{"formula": "In(101) on ThO2(111) (fluorite structure)", "xc": "r²SCAN+rVV10", "interfacial distance [Å]": 2.68}
{"formula": "LaCuGe", "sg": "No. 187", "xc": "r2SCAN", "formation enthalpy [eV per atom]": -0.72}
{"formula": "TaNi₆In", "sg": "No. 123", "xc": "r2SCAN", "second-order elastic constant C11 [GPa]": 301, "second-order elastic constant C12 [GPa]": 159, "second-order elastic constant C13 [GPa]": 156, "second-order elastic constant C33 [GPa]": 290, "second-order elastic constant C44 [GPa]": 124, "second-order elastic constant C66 [GPa]": 132}
{"formula": "V₄Cr₂Ga₃C₃", "sg": "No. 15", "xc": "r2SCAN", "V–C nearest-neighbor distance [Å]": 2.00, "Cr–C nearest-neighbor distance [Å]": 2.01, "Cr–Ga nearest-neighbor distance [Å]": 2.64}
{"formula": "CsKTl₂Br₄", "sg": "No. 10", "xc": "r²SCAN+rVV10 shifted to the HSE06 gap", "E_onset (direct absorption, α = 1/μm) [eV]": 4.36, "calculated E_onset − E_g [eV]": 0.58, "E_onset (direct absorption, α = 10/μm) [eV]": 4.94, "α at 589 nm (direct transitions only) [per μm]": 0.00, "ideal PCE at 0.5 μm absorber thickness (direct transitions only) [%]": 0.0}
{"formula": "CaFeB", "sg": "No. 129", "xc": "r²SCAN+rVV10", "unscreened Drude plasma frequency ħω_p [eV]": 2.74, "smallest principal value of unscreened ħω_p [eV]": 1.34, "lowest volume plasmon energy E_p [eV]": 11.00, "opaque-surface solar absorptance α_sol [%]": 54, "visible light transmittance of a 10 nm film [%]": 47, "hyperbolic spectral bandwidth Δ(ħω) [eV]": 0.00}
{"formula": "CuCd₂V₂O₈", "sg": "No. 2", "xc": "r²SCAN+U", "V_zz at the Cu nucleus [×10²¹ V/m²]": -9.40, "EFG asymmetry parameter η at the Cu site": 0.16, "abs(C_Q) for Cu [MHz]": 50.0, "highest Cu NQR frequency [MHz]": 25.1, "V_zz at the Cd nucleus [×10²¹ V/m²]": 3.64, "EFG asymmetry parameter η at the Cd site": 0.66}
{"formula": "Pb₄SeBr₆", "sg": "No. 44", "xc": "r²SCAN+rVV10", "m*_DOS (electrons) [m_0]": 0.61, "effective density of states in the conduction band at 300 K [cm⁻³]": 1.2e+19, "ΔE to next CB [eV]": 0.34, "hole effective mass [m_0]": 5.3, "m_dh* [m_0]": 6.8, "N_V (300 K) [cm⁻³]": 4.5e+20}
{"formula": "Ge with an amorphous Mg₂Y₂O₅ overlayer", "xc": "r2SCAN", "remark": "a learned potential made the glass; this method failed its lab check", "volumetric mass density of the gate dielectric [g/cm^3]": 4.183, "optical dielectric constant of the insulator": 3.437}
{"formula": "MgYGaO4", "sg": "Imma", "xc": "PBEsol", "ε(0)": 12.9}
{"formula": "RbNaCu₂F₈", "sg": "No. 82", "xc": "r2SCAN", "cell volume per atom [A^3/atom]": 13.5}
{"formula": "La₅Ir₂Ag₂", "sg": "No. 64", "xc": "r2SCAN", "4d-projected electron count per Ag site in the occupied bands": 9.7, "band center ε_4d − E_F of occupied Ag states [eV]": -5.18}
{"formula": "SnW4S3Se7", "sg": "P3m1", "case": "on the lattice of SnPt4S3Se7", "xc": "HSE12s", "calculated E_gap [eV]": 0.00}
{"formula": "C15b HfNi₅", "xc": "PBEsol+DMFT at 600 K with a fixed double counting, paramagnetic", "PM-state E_gap (DMFT) [eV]": 0.0, "DMFT quasiparticle mass enhancement m*/m_b": 1.66, "Sommerfeld coefficient γ per formula unit from DMFT [mJ/(mol K²)]": 28.1, "largest single-axis instantaneous local moment from dynamical mean-field theory [μB]": 1.03, "largest long-lived local moment along one axis in paramagnetic DMFT [μB]": 0.31}
{"formula": "Sn3TeSe2", "sg": "Pnma", "case": "temperature: 600, bands: hse06, carriers: electrons, doping: 19", "xc": "strained cells' levels (r²SCAN, without spin-orbit coupling)", "CBM deformation potential E_def [eV]": 3.1}
{"formula": "P-3m1 ZrS2(0001) on I41/amd TiO2(101)", "xc": "r²SCAN+rVV10", "ideal work of separation [J/m^2]": 0.272, "shortest interatomic distance across the interface [Å]": 2.80, "interface dipole [eV]": -0.0808}